Task: estimate the PET-OMAD-S (machine-learned potential) result for defect chalcopyrite HgGa₂S₄.
Answer: frequency of the lowest Γ-point optical mode (negative values denote imaginary frequencies) 57.40 cm^-1, linear CTE α_avg (300 K) 7.411 ×10⁻⁶ K⁻¹, macroscopic Grüneisen parameter at 300 K 0.511, C_p at 300 K 158.76 J/(mol K) and 298.15 K entropy 227.57 J/(mol K)

Task: estimate the a learned potential, harmonic, on a structure that the potential relaxed and DFT didn't result for PrYPd₂ [Fm-3m].
Answer: ω_upper/ω_lower of the lowest phonon gap (MLIP, 1 if none) 1.06, zero-point energy from a machine-learned potential 16.7 meV atom⁻¹ and vibrational entropy at 298 K by a learned potential 193.6 J/(mol K)